At the r²SCAN level, Ag3Bi4S8 in C2/m shows a reflectivity at 450 nm of 45 %, a reflectivity at 550 nm of 43 %, a reflectivity at 633 nm of 42 % and a reflectivity at 650 nm of 42 %.
At the r²SCAN level, GdTiGe in P4/nmm shows a reflectivity at 450 nm of 46 %, a reflectivity at 550 nm of 45 %, a reflectivity at 633 nm of 45 % and a reflectivity at 650 nm of 45 %.
At the r²SCAN level, hexagonal close-packed elemental ruthenium shows a reflectivity at 450 nm of 74 %, a reflectivity at 550 nm of 72 %, a reflectivity at 633 nm of 68 % and a reflectivity at 650 nm of 68 %.
At the r²SCAN level, ZrCr3Ge2 in P6_3/mmc, no. 194 shows a reflectivity at 450 nm of 50 %, a reflectivity at 550 nm of 51 %, a reflectivity at 633 nm of 55 % and a reflectivity at 650 nm of 56 %.
According to r²SCAN, ErPtGe2 in Immm, no. 71 has a reflectivity at 450 nm of 47 %, a reflectivity at 550 nm of 47 %, a reflectivity at 633 nm of 49 % and a reflectivity at 650 nm of 49 %.
At the r²SCAN level, Y3MgAl2 in P-3m1, no. 164 shows a reflectivity at 450 nm of 58 %, a reflectivity at 550 nm of 58 %, a reflectivity at 633 nm of 58 % and a reflectivity at 650 nm of 58 %.
According to r²SCAN, Gd2FeCoSi2 in P-4m2 has a reflectivity at 450 nm of 37 %, a reflectivity at 550 nm of 40 %, a reflectivity at 633 nm of 47 % and a reflectivity at 650 nm of 48 %.
At the r²SCAN level, CeMg2P2 in P-3m1, no. 164 shows a reflectivity at 450 nm of 32 %, a reflectivity at 550 nm of 21 %, a reflectivity at 633 nm of 19 % and a reflectivity at 650 nm of 20 %.
At the r²SCAN level, LaRuSn in Pnma, no. 62 shows a reflectivity at 450 nm of 50 %, a reflectivity at 550 nm of 47 %, a reflectivity at 633 nm of 47 % and a reflectivity at 650 nm of 47 %.
At the r²SCAN level, ScRhSn in P-62m, no. 189 shows a reflectivity at 450 nm of 46 %, a reflectivity at 550 nm of 50 %, a reflectivity at 633 nm of 50 % and a reflectivity at 650 nm of 49 %.
At the r²SCAN level, Ta2MoRh in Fm-3m, no. 225 shows a reflectivity at 450 nm of 64 %, a reflectivity at 550 nm of 58 %, a reflectivity at 633 nm of 54 % and a reflectivity at 650 nm of 54 %.
According to r²SCAN, La3Pt4 in R-3, no. 148 has a reflectivity at 450 nm of 46 %, a reflectivity at 550 nm of 50 %, a reflectivity at 633 nm of 53 % and a reflectivity at 650 nm of 53 %.
According to r²SCAN, Cu7Ag in C2/m, no. 12 has a reflectivity at 450 nm of 58 %, a reflectivity at 550 nm of 67 %, a reflectivity at 633 nm of 73 % and a reflectivity at 650 nm of 75 %.
According to r²SCAN, Y2GaSe in R-3m, no. 166 has a reflectivity at 450 nm of 31 %, a reflectivity at 550 nm of 41 %, a reflectivity at 633 nm of 50 % and a reflectivity at 650 nm of 51 %.
At the r²SCAN level, Zr5AgIn4 in P4/mmm, no. 123 shows a reflectivity at 450 nm of 45 %, a reflectivity at 550 nm of 47 %, a reflectivity at 633 nm of 48 % and a reflectivity at 650 nm of 48 %.
At the r²SCAN level, Nb3AuGa2 in Cmmm shows a reflectivity at 450 nm of 49 %, a reflectivity at 550 nm of 50 %, a reflectivity at 633 nm of 52 % and a reflectivity at 650 nm of 53 %.